Computed values

## indium monoantimonide (InSb)
r²SCAN results
cell volume: 281.9 Å³
number of atoms in the cell: 8
volume per atom: 35.23 Å³

## ScPd₂Ag (space group P4/mmm, no. 123)
PET-OMat-S (machine-learned potential) results
volume of the unit cell: 66.71 Å³
number of formula units Z: 1

## FeCoPtPd (space group Pmmm, no. 47)
EAM (force field) results
volume of the conventional unit cell (Z = 1): 51.86 Å³

## Ti₃VMoN₅ (space group R3m, no. 160)
MACE-MPA-0 (machine-learned potential) results
cell volume V (hexagonal axes): 284.8 Å³
number of formula units Z: 3

## caesium hexafluorotantalate (CsTaF₆) (space group Fm3̄m, no. 225)
PBEsol+D3(BJ)-ATM results
unit cell volume: 913.5 Å³
number of formula units Z: 4

## LaB2O4Cl (space group P-1)
PBEsol+D3 results
conventional cell volume (Z = 2): 207.9 Å³

## CaYZn₂ (space group Fm3̄m, no. 225)
GGA-PBEsol results
volume of the conventional unit cell (Z = 4): 357.5 Å³
volume per atom: 22.35 Å³

## Ba2IrZnO6 (space group Fm-3m)
MACE-MPA-0 (machine-learned potential) results
unit cell volume (Z = 4): 556.7 Å³